At the r²SCAN+rVV10 level, C18H20CoN4O6 in P-1 shows a unit cell volume (49 atoms) of 434.6 Å³. According to DFT-LDA, Hg2SeTe in R3m has a volume of the unit cell (hexagonal axes) of 372.0 Å³ and a number of formula units Z of 3.